First-principles data

Within r2SCAN meta-GGA, tetragonal LaSc$_{5}$Zn$_{4}$ (P4/mmm, #123) is found to have a heat of formation of -0.3 eV atom⁻¹.
FeCoGe2 (P21) was studied in r2SCAN meta-GGA, where its heat of formation equals 0.0 eV atom⁻¹.
rhombohedral Ba$_{3}$Mo$_{2}$O$_{6}$N$_{2}$ (R$\bar{3}$m, #166) was studied in r2SCAN meta-GGA, where its heat of formation equals -2.4 eV atom⁻¹.
Within DFT (PBEsol), rhombohedral LuCo$_{3}$ (R$\bar{3}$m, #166) is found to have a heat of formation of -0.2 eV atom⁻¹.
orthorhombic ZnPt$_{2}$In (Cmcm, #63) was studied in mBEEF (remark: doubtful: it includes the strain energy of another functional's geometry), where its heat of formation equals -0.5 eV atom⁻¹.
LaPt4Al2 (I4/mmm) was studied in DFT-LDA (remark: doubtful: it includes the strain energy of another functional's geometry), where its heat of formation equals -0.9 eV atom⁻¹.
monoclinic (C$_{6}$H$_{16}$O$_{2}$N$_{4}$)F$_{2}$ (P2$_{1}$/c, #14) was studied in HSE06+D3, where its heat of formation equals -0.6 eV atom⁻¹.
monoclinic GaBi (P2/m, #10) was studied in DFT (PBEsol), where its heat of formation equals 0.1 eV atom⁻¹.
Within r²SCAN-L, trigonal InAl$_{5}$PSb$_{5}$ (P3m1, #156) is found to have a heat of formation of -0.3 eV atom⁻¹.
CsSrIrCl6 (P312) was studied in r²SCAN+rVV10, where its heat of formation equals -1.8 eV atom⁻¹.
Within MS-PBEl, trigonal SiTe (P$\bar{3}$m1, #164) (remark: doubtful: it includes the strain energy of another functional's geometry) is found to have a heat of formation of 0.1 eV atom⁻¹.
Within r2SCAN meta-GGA, Ba3Cu2O6 (I4/mmm) (remark: doubtful: it includes the strain energy of another functional's geometry) is found to have a heat of formation of -1.9 eV atom⁻¹.